Simulation summary

DFT (r2SCAN) gives Be2Ir2Ba (Fddd) a cell volume of 713.2 Å³ and a number of formula units Z of 8.

r²SCAN+U predicts that CuCo3P4O16 (Pm) has a cell volume of 274.1 Å³ and a number of formula units Z of 1.

DFT (r2SCAN) gives BaNiPu2N4 (Cmcm) a cell volume (Z = 4) of 483.5 Å³.

DFT (PBEsol) predicts that AlGaBa (P4/nmm) has a cell volume (6 atoms) of 160.5 Å³.